Within GGA-PBEsol, Cd3ZnO4 in Cmmm is found to have a unit cell volume of 196.5 Å³ and a number of atoms in the cell of 16. Within HSE06+D3, wolframite-type ScTaO4 in P2/c is found to have a unit cell volume (Z = 2) of 136.6 Å³ and a volume per atom of 11.38 Å³. PuPt2 in Fd-3m was studied in LDA, where its unit cell volume equals 429.0 Å³ and its number of formula units Z equals 8. Within revPBE, MgCdHgSe3 in P3m1 is found to have a unit-cell volume of 180.3 Å³ and a number of atoms in the cell of 6. Y5As2Se in Pnma was studied in r2SCAN+rVV10, where its unit-cell volume (Z = 4) equals 770.9 Å³. Ni3(O2)4 in R-3 was studied in r²SCAN, where its conventional cell volume (hexagonal axes) equals 301.6 Å³ and its number of atoms in the cell equals 33. MnSnAl in P42/mmc was studied in AM05, where its unit cell volume equals 105.1 Å³ and its number of atoms in the cell equals 6. Within r2SCAN-L, MgPd5Al4 in P4/mmm is found to have a conventional cell volume of 146.8 Å³ and a number of atoms in the cell of 10. Within r2SCAN+D3(BJ), NaH3O2 in Pbca is found to have a unit cell volume (48 atoms) of 407.4 Å³. ordered Ga0.75In0.25N in Cmmm was studied in PET-OMat-S+D3(BJ) (machine-learned potential), where its unit cell volume (16 atoms) equals 166.2 Å³. Within r2SCAN+rVV10, calcium hydroxide bromide in C2/m is found to have a unit cell volume of 283.2 Å³ and a number of formula units Z of 4. K2NaLiPbO4 in Cm was studied in GGA-PBEsol, where its unit cell volume equals 274.3 Å³ and its number of formula units Z equals 2. Within LDA, rock-salt AlAs in Fm-3m is found to have a unit cell volume (8 atoms) of 141.8 Å³ and a volume per atom of 17.73 Å³. Within PET-OMAD-S (machine-learned potential), SiGe7 in P-43m is found to have a volume of the conventional unit cell of 179.0 Å³ and a number of formula units Z of 1. NiCo3Si8 in Cmmm was studied in GFN1-xTB (tight binding), where its conventional cell volume equals 333.4 Å³ and its number of atoms in the cell equals 24. Li2MgNb4O8 in R-3m was studied in r²SCAN, where its cell volume V (hexagonal axes) equals 961.2 Å³, its number of atoms in the cell equals 90 and its volume per atom equals 10.68 Å³. Within GGA-PBE, Sm6CoNiSn in Immm is found to have a unit cell volume (36 atoms) of 969.8 Å³. Pt3Te2 in R32 was studied in GGA-PBEsol, where its cell volume V (hexagonal axes, Z = 3) equals 311.8 Å³ and its volume per atom equals 20.79 Å³. Within r²SCAN, Mg4CdSSe4 in Imm2 is found to have a volume of the unit cell of 519.2 Å³ and a number of atoms in the cell of 20. Ti3Ge in Pm-3n was studied in GGA-PBEsol, where its cell volume (8 atoms) equals 123.8 Å³. MgHg3SO3 in P3m1 was studied in MACE-MPA-0 (machine-learned potential), where its volume of the conventional unit cell (Z = 1) equals 155.6 Å³. RuAl2 in I4/mmm was studied in GAM, where its cell volume V equals 82.36 Å³ and its number of formula units Z equals 2. La3Tl2Ga in P-3m1 was studied in GGA-PBEsol, where its unit cell volume (6 atoms) equals 172.1 Å³. Within SevenNet-0 (machine-learned potential), SbRh3 in Pm-3m is found to have a unit cell volume (Z = 1) of 62.52 Å³. Within PET-MAD-S 1.6 (machine-learned potential), cesium hexafluoroaluminate in Fm-3m is found to have a cell volume V of 791.6 Å³ and a number of formula units Z of 4. Within HSEsol, BaMg16Zn15Te32 in C2 is found to have a volume of the conventional unit cell (128 atoms) of 3977 Å³ and a volume per atom of 31.07 Å³. Within rVV10, TiSnSe2Te2 in P2/m is found to have a unit cell volume of 168.8 Å³ and a number of atoms in the cell of 6. TaWGe in P3m1 was studied in vdW-DF-cx, where its volume of the conventional unit cell equals 51.72 Å³ and its number of formula units Z equals 1. Within HSE06, HgZnTe2 in I-42d is found to have a unit cell volume of 510.7 Å³, a number of atoms in the cell of 16 and a volume per atom of 31.92 Å³. Li7DyS5 in P2/m was studied in r²SCAN, where its volume of the unit cell (Z = 2) equals 439.7 Å³ and its volume per atom equals 16.91 Å³. MoW2Al3O12 in C2/m was studied in CHGNet 0.3.0 (machine-learned potential), where its unit cell volume (Z = 2) equals 383.1 Å³. Within r2SCAN+U, vanadium(II) fluoride in P-31m is found to have a unit-cell volume of 109.5 Å³ and a number of atoms in the cell of 9.